orthorhombic ScPt$_{2}$Cu (space group Pmmm) | DFT (r2SCAN) | unscreened Drude plasma energy 5.06 eV | lowest bare plasma energy over all polarisations 4.42 eV | lowest plasmon excitation energy 12.14 eV | plasmonic figure of merit −ε′/ε″ at 633 nm 0.08 | α$_{s}$ (opaque sample) 42 % | luminous transmittance of a 10 nm thick film 22 %
orthorhombic Y$_{6}$Rh$_{2}$Ga (space group Immm) | DFT (r2SCAN) | unscreened Drude plasma energy 1.66 eV | lowest bare plasma energy over all polarisations 1.49 eV | lowest plasmon excitation energy 12.26 eV | plasmonic figure of merit −ε′/ε″ at 633 nm 0.06 | α$_{s}$ (opaque sample) 44 % | luminous transmittance of a 10 nm thick film 24 %
tetragonal CaRh$_{2}$Zn$_{4}$ (space group P4$_{2}$/mnm) | DFT (r2SCAN) | unscreened Drude plasma energy 5.03 eV | lowest bare plasma energy over all polarisations 4.33 eV | lowest plasmon excitation energy 6.34 eV | plasmonic figure of merit −ε′/ε″ at 633 nm 0.45 | α$_{s}$ (opaque sample) 36 % | luminous transmittance of a 10 nm thick film 30 %
tetragonal Hf$_{4}$NiRh (space group I422) | DFT (r2SCAN) | unscreened Drude plasma energy 2.67 eV | lowest bare plasma energy over all polarisations 2.58 eV | lowest plasmon excitation energy 16.13 eV | plasmonic figure of merit −ε′/ε″ at 633 nm 0.23 | α$_{s}$ (opaque sample) 37 % | luminous transmittance of a 10 nm thick film 23 %
La2AuSb (space group Cmcm) | r2SCAN+rVV10 | unscreened Drude plasma energy 2.68 eV | lowest bare plasma energy over all polarisations 1.22 eV | lowest plasmon excitation energy 11.29 eV | α$_{s}$ (opaque sample) 55 % | luminous transmittance of a 10 nm thick film 37 % | hyperbolic bandwidth 0.00 eV
orthorhombic La$_{2}$Ag$_{2}$Sn$_{3}$ (space group Cmcm) | DFT (r2SCAN) | unscreened Drude plasma energy 2.36 eV | lowest bare plasma energy over all polarisations 1.64 eV | lowest plasmon excitation energy 12.35 eV | α$_{s}$ (opaque sample) 48 % | luminous transmittance of a 10 nm thick film 22 % | hyperbolic bandwidth 0.00 eV
monoclinic Pt$_{3}$Zn$_{7}$ (space group C2/m) | DFT (r2SCAN) | unscreened Drude plasma energy 6.97 eV | lowest bare plasma energy over all polarisations 6.52 eV | lowest plasmon excitation energy 15.30 eV | plasmonic figure of merit −ε′/ε″ at 633 nm 1.1 | α$_{s}$ (opaque sample) 27 % | luminous transmittance of a 10 nm thick film 36 %
monoclinic PdPt$_{3}$Te$_{8}$ (space group C2/m) | r2SCAN+rVV10 | unscreened Drude plasma energy 3.95 eV | lowest bare plasma energy over all polarisations 3.63 eV | lowest plasmon excitation energy 19.01 eV | plasmonic figure of merit −ε′/ε″ at 633 nm 0.29 | α$_{s}$ (opaque sample) 35 % | luminous transmittance of a 10 nm thick film 17 %
tetragonal Y$_{2}$ScAuC (space group P4/mmm) | DFT (r2SCAN) | unscreened Drude plasma energy 3.06 eV | lowest bare plasma energy over all polarisations 2.73 eV | lowest plasmon excitation energy 12.63 eV | α$_{s}$ (opaque sample) 53 % | luminous transmittance of a 10 nm thick film 37 % | hyperbolic bandwidth 0.00 eV
Y3RhPt2InSn2 (space group Amm2) | DFT (r2SCAN) | unscreened Drude plasma energy 3.78 eV | lowest bare plasma energy over all polarisations 2.70 eV | lowest plasmon excitation energy 14.47 eV | α$_{s}$ (opaque sample) 51 % | luminous transmittance of a 10 nm thick film 23 % | hyperbolic bandwidth 0.00 eV
orthorhombic In$_{5}$GaSn (space group Imma) | DFT (r2SCAN) | unscreened Drude plasma energy 6.44 eV | lowest bare plasma energy over all polarisations 5.76 eV | lowest plasmon excitation energy 11.55 eV | plasmonic figure of merit −ε′/ε″ at 633 nm 2.3 | α$_{s}$ (opaque sample) 11 % | luminous transmittance of a 10 nm thick film 14 %
hexagonal Hf$_{6}$IrSe$_{2}$ (space group P$\bar{6}$2m) | DFT (r2SCAN) | unscreened Drude plasma energy 3.55 eV | lowest bare plasma energy over all polarisations 1.81 eV | lowest plasmon excitation energy 20.13 eV | plasmonic figure of merit −ε′/ε″ at 633 nm 0.14 | α$_{s}$ (opaque sample) 40 % | luminous transmittance of a 10 nm thick film 20 %
tetragonal Ba$_{2}$Pt$_{3}$AuIn$_{4}$ (space group P$\bar{4}$m2) | DFT (r2SCAN) | unscreened Drude plasma energy 4.02 eV | lowest bare plasma energy over all polarisations 3.08 eV | lowest plasmon excitation energy 10.25 eV | plasmonic figure of merit −ε′/ε″ at 633 nm 0.54 | α$_{s}$ (opaque sample) 37 % | luminous transmittance of a 10 nm thick film 33 %
tetragonal BiOTeSe$_{2}$ (space group P4/nmm) | DFT (r2SCAN) | unscreened Drude plasma energy 5.94 eV | lowest bare plasma energy over all polarisations 0.19 eV | lowest plasmon excitation energy 7.03 eV | α$_{s}$ (opaque sample) 41 % | hyperbolic bandwidth 1.05 eV
orthorhombic Sc$_{5}$Cu$_{2}$Al$_{4}$ (space group Pbam) | DFT (r2SCAN) | unscreened Drude plasma energy 2.74 eV | lowest bare plasma energy over all polarisations 1.42 eV | lowest plasmon excitation energy 14.09 eV | plasmonic figure of merit −ε′/ε″ at 633 nm 0.03 | α$_{s}$ (opaque sample) 42 % | luminous transmittance of a 10 nm thick film 23 %
tetragonal LaSnSb$_{2}$ (space group P4/mmm) | r2SCAN+rVV10 | unscreened Drude plasma energy 6.90 eV | lowest bare plasma energy over all polarisations 6.07 eV | lowest plasmon excitation energy 14.20 eV | plasmonic figure of merit −ε′/ε″ at 633 nm 0.52 | α$_{s}$ (opaque sample) 27 % | luminous transmittance of a 10 nm thick film 22 %
orthorhombic Sr$_{2}$AgZn$_{3}$ (space group Fmmm) | DFT (r2SCAN) | unscreened Drude plasma energy 4.94 eV | lowest bare plasma energy over all polarisations 4.45 eV | lowest plasmon excitation energy 9.81 eV | plasmonic figure of merit −ε′/ε″ at 633 nm 1.6 | α$_{s}$ (opaque sample) 27 % | luminous transmittance of a 10 nm thick film 46 %
orthorhombic La$_{2}$CuSi (space group Amm2) | DFT (r2SCAN) | unscreened Drude plasma energy 2.35 eV | lowest bare plasma energy over all polarisations 2.17 eV | lowest plasmon excitation energy 12.49 eV | α$_{s}$ (opaque sample) 46 % | luminous transmittance of a 10 nm thick film 25 % | hyperbolic bandwidth 0.00 eV
Ga3Bi (space group Pm-3m) | DFT (r2SCAN) | unscreened Drude plasma energy 9.21 eV | lowest plasmon excitation energy 13.36 eV | plasmonic figure of merit −ε′/ε″ at 633 nm 2.2 | α$_{s}$ (opaque sample) 14 % | luminous transmittance of a 10 nm thick film 14 % | average interband contribution to Im(ε) in the 800–2500 nm range 73
orthorhombic RhTi$_{6}$N$_{4}$ (space group Cmcm) | DFT (r2SCAN) | unscreened Drude plasma energy 3.16 eV | lowest bare plasma energy over all polarisations 2.54 eV | lowest plasmon excitation energy 11.88 eV | plasmonic figure of merit −ε′/ε″ at 633 nm 0.28 | α$_{s}$ (opaque sample) 40 % | luminous transmittance of a 10 nm thick film 28 %
Ca3Ag4Si4 (space group Immm) | DFT (r2SCAN) | unscreened Drude plasma energy 4.38 eV | lowest bare plasma energy over all polarisations 4.19 eV | lowest plasmon excitation energy 12.78 eV | plasmonic figure of merit −ε′/ε″ at 633 nm 0.19 | α$_{s}$ (opaque sample) 45 % | luminous transmittance of a 10 nm thick film 46 %
rock-salt cadmium telluride | r2SCAN+rVV10 | unscreened Drude plasma energy 3.24 eV | lowest plasmon excitation energy 0.90 eV | onset of interband transitions 1.84 eV | width of the transparent window on the high-energy side of the plasmon 0.94 eV | α$_{s}$ (opaque sample) 62 % | luminous transmittance of a 10 nm thick film 35 %
orthorhombic Ta$_{2}$PtCu (space group Pmm2) | DFT (r2SCAN) | unscreened Drude plasma energy 3.38 eV | lowest bare plasma energy over all polarisations 2.51 eV | lowest plasmon excitation energy 16.86 eV | α$_{s}$ (opaque sample) 45 % | luminous transmittance of a 10 nm thick film 22 % | hyperbolic bandwidth 0.00 eV
tetragonal Ag$_{2}$CuGeTe$_{4}$ (space group I$\bar{4}$) | r2SCAN+rVV10 | unscreened Drude plasma energy 2.80 eV | lowest plasmon excitation energy 14.34 eV | α$_{s}$ (opaque sample) 68 % | luminous transmittance of a 10 nm thick film 63 % | hyperbolic bandwidth 0.00 eV | average interband contribution to Im(ε) in the 800–2500 nm range 8.5